rhombohedral yttrium bismuth oxide (YBiO₃) in No. 148, (0001)-oriented surface
functional: DFT-r2SCAN
surface energy: 0.08 J/m2

triclinic MnPO₄F in No. 2, absolute temperature 300 K
functional: r2SCAN+U
lattice thermal conductivity along the a axis within a single 100 nm grain: 7.9 W/mK
κ_L along b in a single 100 nm grain: 8.3 W/mK
c-axis lattice thermal conductivity of a single 100 nm grain: 8.9 W/mK

jarandolite CaB₃O₇H₃
functional: r2SCAN shifted to the HSE06 gap
photon energy hν at the 1 per micron onset of direct absorption: 8.17 eV
calculated optical absorption onset relative to E_g: 0.44 eV
photon energy hν at the 10 per micron onset of direct absorption: 8.95 eV
589 nm absorption coefficient due to k-conserving transitions: 0.00 per μm
η_max of an ideal 0.5 μm thick solar cell (direct transitions only): 0.0 %

tetradymite-type Sb₂SeTe₂, substitutional lithium impurity at the antimony site (LiSb), 1 out of 14
functional: optB88-vdW
remark: doubtful: it includes the strain energy of another functional's geometry
substitution energy: -0.66 eV